HISS run on tetragonal Ir2Pd2SbAs [P4mm, no. 99] finished: volume of the conventional unit cell = 99.82 Å³, number of formula units Z = 1
HSE06 run on NiBiIn4 [P4/mmm] finished: volume of the conventional unit cell (6 atoms) = 152.3 Å³